- Ca₂InNSn [P4/mmm, no. 123]: DFT (r2SCAN) cell volume per atom 21.7 A^3/atom
- MoSe₃TeW [P3m1, no. 156]: HSE06+D3(BJ) cell volume per atom 19.8 A^3/atom
- ZrRhPdAl [F-43m]: r2SCAN+D3(BJ)-ATM cell volume per atom 16.0 A^3/atom
- IrPtSc₂ [P4/mmm, no. 123]: DFT-PBEsol cell volume per atom 16.8 A^3/atom